First-principles data

Compound, Symmetry, Case, Method, Frequency of the lowest Γ-point optical mode (negative values denote imaginary frequencies) [cm⁻¹]
AlHfSc₂, P4/mmm, -, HSE, 121.5
Cr3Si-type HgTi₃, -, -, HSE, 99.83
ordered In₀.₂Ga₀.₆Al₀.₂P, R3m, using the InGa₃AlAs₅ cell parameters, SevenNet-l3i5 (machine-learned potential), 54.75
AgCs₃K₂Sb₂, R3̄m, -3% isotropic strain within the (0001) plane, HSE, 39.03